First-principles data

| Crystal | Theory | Remark | Computed E$_{g}$ of the dielectric [eV] |
|---|---|---|---|
| amorphous B0.6Ga0.4O1.5 on monolayer MoS2 | dielectric-dependent PBE0 | a learned potential made the glass; this method failed its lab check | 7.347 |
| film of amorphous Dy$_{0.7}$La$_{0.3}$O$_{1.5}$ on 4H-SiC | dielectric-dependent PBE0 | a learned potential made the glass; 4f levels left out | 5.469 |